Computed values

Within DFT (r2SCAN), triclinic SnPd8As2 in P-1 is found to have a Bader volume averaged over Pd sites of 16.1 Å³, a Bader volume averaged over Sn sites of 16.5 Å³ and a Bader volume averaged over As sites of 14.5 Å³.
Within DFT (r2SCAN), monoclinic Ga2Zn6Mn in C2/m is found to have a largest sphere-integrated spin magnetic moment of 3.61 μ_B.
Within DFT (r2SCAN), monoclinic WCa2O5 in C2 (remark: signs depend on the cell's orientation) is found to have a piezoelectric constant e34 of -0.01 C m⁻² and a piezoelectric constant e36 of -0.04 C m⁻².
Within DFT (r2SCAN), orthorhombic Ti6Ge5 in Ibam (temp. 300 K) is found to have a Λ_median of heat-carrying phonons of 35 nm, a median group speed of heat-conducting phonon modes of 3.4 km s⁻¹ and a thermal-conductivity-weighted median phonon lifetime of 11 ps.
Within DFT (PBEsol), cubic YbTlF3 in Pm-3m (fixed CsYbF3 cell) is found to have an onset energy of strong light absorption (abs. coeff. 10/μm) of 4.537 eV, a reflectivity at 589 nm of 8.946 %, a refractive index at a wavelength of 589 nm of 1.853, an absorption index k at 589 nm of 0.000, a refractive index at a wavelength of 193 nm of 2.068 and an absorption index k at 193 nm of 0.940.
Within r2SCAN+rVV10, C2H2AgN7O4 in P212121 is found to have a number of 2p electrons per nitrogen atom in filled states of 2.5, a N 2p-band center vs. VBM (occupied states) of -5.57 eV, a number of 1s electrons per hydrogen atom in filled states of 0.6 and a H 1s-band center vs. VBM (occupied states) of -7.18 eV.
Within DFT (r2SCAN), Sr2Au5Al3 in Ibam is found to have a C_abs/V of a small sphere in water (400–700 nm) of 24 μm²/μm³ and a C_abs/V of a small sphere in water (700–1350 nm) of 3.8 μm²/μm³.
orthorhombic GaIrMn in Pnma was studied in DFT (r2SCAN), where its theoretical energy gap including spin-orbit interaction equals 0.00 eV.